* NdY3S6 [P21/m]: r2SCAN shifted to the HSE06 gap (remark: 4f levels left out) theoretical energy difference ΔE (absorption onset minus band gap) 0.66 eV, E_onset (direct absorption, α = 10/μm) 3.77 eV, direct optical absorption coefficient α at λ = 589 nm 0.030 per μm, theoretical maximum power conversion efficiency of a 0.5 μm thick solar cell from direct absorption 9.4 %